Computed values

r2SCAN+rVV10 run on Cs2OsO4Br2 (space group R3m) finished: unit cell volume (hexagonal axes) = 851.0 Å³, number of formula units Z = 3
DFT-r2SCAN run on CsMgTlTe2 (space group C2/m) finished: conventional cell volume (20 atoms) = 823.7 Å³, volume per atom = 41.18 Å³
rev-vdW-DF2 run on Al3PAsSb (space group P3m1) finished: volume of the unit cell (Z = 1) = 147.3 Å³
DFT-PBE run on holmium molybdenum sulfide (HoMo6S8) (space group R-3) finished: unit cell volume (hexagonal axes) = 817.2 Å³, number of formula units Z = 3
PET-OMAD-S (machine-learned potential) run on In4PbSiP4 (space group Amm2) finished: unit-cell volume = 464.4 Å³, number of atoms in the cell = 20
DFT-r2SCAN run on plutonium iridium silicide (PuIr2Si2) (space group P4/nmm) (remark: not the ground state) finished: conventional cell volume (10 atoms) = 168.4 Å³
DFT-PBE run on SrCo4Zn2 intermetallic (space group I4/mcm) finished: unit cell volume (Z = 4) = 441.6 Å³
PET-MAD-S 1.6 (machine-learned potential) run on Mg3SeTe2 (space group I-4m2) finished: cell volume V (12 atoms) = 373.4 Å³
r2SCAN+U run on NaCa9Ti9TaSi10O50 (space group P1) finished: conventional cell volume = 927.2 Å³, number of atoms in the cell = 80, volume per atom = 11.59 Å³
HSE06+D3(BJ) run on Ge2TeS2Se (space group Cm) finished: volume of the unit cell (12 atoms) = 336.0 Å³
DFT-PBEsol run on Fe5Pt4Ni4 (space group I4/m) finished: cell volume (26 atoms) = 322.0 Å³
DFT-PBE run on LaYAl2O6 (space group P4/mmm) finished: unit cell volume (10 atoms) = 107.0 Å³
BEEF-vdW run on C3H6N8 (space group P-1) finished: unit cell volume = 322.3 Å³, number of atoms in the cell = 34
DFT-PBEsol run on Cu2SnTe2S (space group Imm2) finished: volume of the unit cell = 299.8 Å³, number of atoms in the cell = 12, volume per atom = 24.98 Å³
r2SCAN+rVV10 run on Li2SeO4 (space group P21/c) finished: volume of the unit cell = 524.7 Å³, number of formula units Z = 8
DFT-r2SCAN run on lithium ruthenium fluoride (LiRuF4) (space group P21/c) finished: cell volume (12 atoms) = 133.6 Å³, volume per atom = 11.13 Å³
DFT-PBEsol run on KCuCl2 (space group I-42d) finished: volume of the conventional unit cell = 373.6 Å³, number of formula units Z = 4
r2SCAN+rVV10 run on potassium scandium oxide (KScO2) (space group R-3m) finished: conventional cell volume (hexagonal axes, 12 atoms) = 162.0 Å³
DFT-PBEsol run on In3Al2AsSb4 (space group R3m) finished: unit cell volume (hexagonal axes) = 931.2 Å³, number of atoms in the cell = 30
SOGGA run on Sn2GeSi (space group P-4m2) finished: conventional cell volume = 109.5 Å³, number of formula units Z = 1
DFT-PBEsol run on cubic KGeI3 finished: unit cell volume = 194.1 Å³, number of formula units Z = 1
DFT-r2SCAN run on lanthanum ruthenium nitride (La6Ru2N) (space group P21/c) finished: unit cell volume = 493.9 Å³, number of atoms in the cell = 18
DFT-PBEsol run on Mg5YAg6 intermetallic (space group P2/m) finished: cell volume (Z = 1) = 225.1 Å³
DFT-r2SCAN run on Sr3AuGa intermetallic (space group C2/m) finished: cell volume = 717.8 Å³, number of formula units Z = 4